{"compound": "GaAl₂P₃ (gallium aluminum phosphide)", "space_group": "P6₃mc", "method": "HSE06", "conventional cell volume (12 atoms) [Å³]": 245.2}
{"compound": "α-tungsten monoboride", "method": "r2SCAN+D4", "conventional cell volume (Z = 8) [Å³]": 164.3}
{"compound": "Al₄Pu₄O₁₁ (aluminum plutonium oxide)", "space_group": "Pm", "method": "r2SCAN+U", "conventional cell volume (Z = 1) [Å³]": 210.7}
{"compound": "intermetallic Fe₅PtPdNi", "space_group": "Imma", "method": "MACE-MPA-0 (machine-learned potential)", "conventional cell volume (32 atoms) [Å³]": 413.9, "volume per atom [Å³]": 12.94}
{"compound": "ZnGeN2", "space_group": "P-6m2", "method": "PBE+D3(BJ)", "conventional cell volume (Z = 1) [Å³]": 51.78, "volume per atom [Å³]": 12.95}
{"compound": "intermetallic Li₅EuIn", "space_group": "Pnma", "method": "PBE+U", "conventional cell volume (Z = 4) [Å³]": 632.0}
{"compound": "ordered Zn₀.₂₅Hg₀.₇₅Se", "space_group": "I-42m", "method": "Stillinger-Weber (force field)", "conventional cell volume (16 atoms) [Å³]": 427.5}
{"compound": "CsRbO (cesium rubidium oxide)", "space_group": "Pnma", "method": "r2SCAN+rVV10", "conventional cell volume (Z = 4) [Å³]": 333.7}
{"compound": "intermetallic TiNiGa", "space_group": "I4mm", "method": "PBEsol", "conventional cell volume [Å³]": 80.06, "number of formula units Z": 2}
{"compound": "rhombohedral Bi2Se3", "space_group": "R-3m", "method": "rev-vdW-DF2", "conventional cell volume (hexagonal axes) [Å³]": 434.9, "number of atoms in the cell": 15}
{"compound": "CoP2", "space_group": "P21/c", "method": "optB88-vdW", "conventional cell volume (Z = 4) [Å³]": 159.5, "volume per atom [Å³]": 13.29}
{"compound": "NaNbSe₃ (sodium niobium selenide)", "space_group": "R3c", "method": "PBE", "conventional cell volume (hexagonal axes, Z = 6) [Å³]": 760.8}
{"compound": "BeZn₃Te₄ (beryllium zinc telluride)", "space_group": "I-42m", "method": "r²SCAN", "conventional cell volume [Å³]": 431.4, "number of atoms in the cell": 16}
{"compound": "HfTiSi (hafnium titanium silicide)", "space_group": "I4/mmm", "method": "PBE", "conventional cell volume [Å³]": 206.9, "number of formula units Z": 4}
{"compound": "CdHgZn₄S₂Te₄", "space_group": "C222", "method": "PBEsol", "conventional cell volume (Z = 2) [Å³]": 639.8}
{"compound": "NiPS", "space_group": "Pca2₁", "method": "r²SCAN", "conventional cell volume (12 atoms) [Å³]": 169.1, "volume per atom [Å³]": 14.10}